AuNi2Mn (P4/mmm) / r²SCAN / formation energy relative to the convex hull: 43 meV/atom / energy of cohesion: 4.16 eV/atom / N(E_F): 0.71 per eV per atom / γ_band: 6.64 mJ/(mol K²) / calculated density: 11.75 g/cm^3 / E_form (SOC): -0.192 eV/atom
L12 PtFe3 (Pm-3m) / PBEsol+DMFT / γ: 84.08 mJ/(mol K²)
Ta3TiO6 (R-3) / r2SCAN+U / constant-volume heat capacity at 50 K: 22 J/(mol K) / constant-volume heat capacity at 100 K: 73 J/(mol K) / constant-volume heat capacity at 200 K: 152 J/(mol K) / constant-volume heat capacity at 298 K: 192 J/(mol K) / constant-volume heat capacity at 600 K: 232 J/(mol K) / constant-volume heat capacity at 1000 K: 243 J/(mol K)
CoGe (Pnma) / r²SCAN / phonon entropy at 50 K: 2.6 J/(mol K) / phonon entropy at 100 K: 13.6 J/(mol K) / phonon entropy at 200 K: 37.2 J/(mol K) / phonon entropy at 298 K: 54.6 J/(mol K) / phonon entropy at 600 K: 87.8 J/(mol K) / phonon entropy at 1000 K: 113.0 J/(mol K)
Mg4Ir2B3 (C2/m) / r²SCAN / formation energy relative to the convex hull: 0.0 meV/atom / energy of cohesion: 4.81 eV/atom / N(E_F): 0.27 per eV per atom / γ_band: 5.76 mJ/(mol K²) / calculated density: 6.66 g/cm^3 / E_form (SOC): -0.398 eV/atom
Ba4InO (I41/a) / r²SCAN / formation energy relative to the convex hull: 82 meV/atom / energy of cohesion: 3.32 eV/atom / N(E_F): 0.65 per eV per atom / γ_band: 9.24 mJ/(mol K²) / calculated density: 4.23 g/cm^3
Ga3Mg2Sc (P4/mmm) / r²SCAN / formation energy relative to the convex hull: 104 meV/atom / energy of cohesion: 2.95 eV/atom / N(E_F): 0.36 per eV per atom / γ_band: 5.16 mJ/(mol K²) / calculated density: 4.54 g/cm^3
V3Mn4Si (R-3m) / r²SCAN / formation energy relative to the convex hull: 0.0 meV/atom / energy of cohesion: 4.28 eV/atom / N(E_F): 0.23 per eV per atom / γ_band: 4.40 mJ/(mol K²) / calculated density: 6.33 g/cm^3
melt-quenched amorphous Te-Se-Ge (19 at.% Se and 17 at.% Ge, balance Te) / r2SCAN+rVV10 (remark: a learned potential made the glass) / vibrational entropy at 300 K: 5.71 k_B per atom / zero point energy E_ZP: 20.6 meV/atom
AgLa4 (I4/m) / r²SCAN / energy of cohesion: 3.83 eV/atom / N(E_F): 1.11 per eV per atom / γ_band: 13.15 mJ/(mol K²) / calculated density: 6.44 g/cm^3
VFe2Ge (I4/mmm) / PBEsol+DMFT / γ: 27.456 mJ/(mol K²)
Ir4GdB4 (P42/n) / r²SCAN / formation energy relative to the convex hull: 0.0 meV/atom / energy of cohesion: 6.98 eV/atom / N(E_F): 0.23 per eV per atom / γ_band: 4.77 mJ/(mol K²) / calculated density: 13.99 g/cm^3 / E_form (SOC): -0.602 eV/atom
TiEuPrO4 (Cc) / PET-OMat, harmonic, on a structure that the potential relaxed and DFT didn't / edge ratio ν_high/ν_low of the lowest-lying vibrational band gap predicted by an ML potential (1 for a gapless spectrum): 1.02 / zero-point energy from a machine-learned potential: 49.2 meV/atom / harmonic lattice entropy at 298 K from ML force field phonons: 182.0 J/(mol K)
Ni2GeS4 (Fd-3m), (001)-plane biaxial strain: +3%, cell clamped out of plane / PBEsol+DMFT / γ: 28.203 mJ/(mol K²)
In2TeSe (P-6m2) / r2SCAN+rVV10 / phonon entropy at 50 K: 33.6 J/(mol K) / phonon entropy at 100 K: 77.2 J/(mol K) / phonon entropy at 200 K: 136.8 J/(mol K) / phonon entropy at 298 K: 174.8 J/(mol K) / phonon entropy at 600 K: 243.2 J/(mol K) / phonon entropy at 1000 K: 294.0 J/(mol K)
Mg4YCa (F-43m) / r²SCAN / formation energy relative to the convex hull: 14 meV/atom / energy of cohesion: 2.28 eV/atom / N(E_F): 0.62 per eV per atom / γ_band: 8.82 mJ/(mol K²) / calculated density: 2.32 g/cm^3